Computed values

[Boltzmann equation in PET-MAD, on a structure that the potential relaxed and DFT didn't] MgBe2V2O8 [P-3c1, #165], temperature: 600: isotropic average of the lattice thermal conductivity κl at 600 K from MLP-based BTE calculations = 4.85 W/(m·K), κL along the highest-κL direction (BTE, MLIP, 600 K) = 5.02 W/(m·K), min. principal κL (600 K, BTE, MLIP) = 4.52 W/(m·K), κL anisotropy (max/min) at 600 K from the phonon BTE with an ML potential = 1.11, average isotopically pure lattice thermal conductivity at 600 K (BTE, machine-learning potential) = 4.92 W/(m·K), average phonon broadening relative to mode frequency at 600 K from the BTE with a machine-learning force field = 2.8 %